DFT results

Compound; Space group; Theory; ε′(633 nm); Imaginary dielectric function ε2(633 nm)
TiIrGe; P-62c; r²SCAN; 12; 28
Sr4Bi3; I-43d; r2SCAN+rVV10; 9.5; 0.32
Ta4VW5; P4/mmm; r²SCAN; -2.4; 17
Mg2CuAu5; Pbam; r²SCAN; -12; 8.3
TaIr3; P6_3/mmc; r²SCAN; 19; 23
Pd3S8; R-3; r²SCAN; -3.5; 5.4
BaSr2Mg2Ga2; R-3m; r²SCAN; -3.9; 16
BiSb3; Pmm2; r2SCAN+rVV10; -11; 46
Sc6Sn2BiTe3; C2/m; r2SCAN+rVV10; 5.2; 13
Hf2CuAl; P4/mmm; r²SCAN; -5.3; 23
KThPt2Sb2; P-3m1; r2SCAN+rVV10; -2.3; 14
SrAgSn; Imm2; r²SCAN; 9.3; 23
LaTaGe3; P6_3/mmc; r²SCAN; 11; 25
Hf2NiPdCu2Ga2; P-4m2; r²SCAN; 1.8; 17
ScTi4S8; R-3m; r²SCAN; 7.2; 12
Ca2Ir4AlSi3; P-4m2; r²SCAN; -2.5; 15
RaHg5; P6/mmm; r²SCAN; -0.86; 13
CaY5N6; C2/m; r²SCAN; 5.2; 3.9
LaNi3Pt2; Cmmm; r²SCAN; -5.1; 26
CsCl-type LuHg; -; r²SCAN; 1.3; 18
CrB-type ZrAl; Cmcm; r²SCAN; 2.7; 16
TaRhP; P-62m; r²SCAN; 9.2; 20
MoMnIrSi; F-43m; r²SCAN; 21; 23
SmFeB4; Pbam; r²SCAN; 4.8; 16